Simulation summary

At the DFT (r2SCAN) level, rock-salt KBr shows a cell volume V of 287.9 Å³ and a number of atoms in the cell of 8.